Computed values

Calculations on monoclinic ordered Ge$_{0.5}$Si$_{0.5}$O$_2$ (C2) with SevenNet-l3i5 (machine-learned potential) yield a unit-cell volume (24 atoms) of 413.3 Å³. Calculations on trigonal Cs$_2$NiTeO$_6$ (P-3m1) with PET-OMAD-S (machine-learned potential) yield a unit-cell volume (Z = 1) of 183.1 Å³. With HSE06 hybrid DFT, we obtain for tetragonal NaAgC$_2$ (P4/mmm) a unit-cell volume (Z = 1) of 76.22 Å³. With r2SCAN+U, we obtain for rhombohedral Rb$_{13}$Fe$_{17}$O$_{32}$ (R3) a unit-cell volume (hexagonal axes, 186 atoms) of 3203 Å³ and a volume per atom of 17.22 Å³.